Computed values

With r2SCAN, we obtain for LaAu3Sc4O12 (Im-3, #204) a theoretical bandgap of 2.2 eV.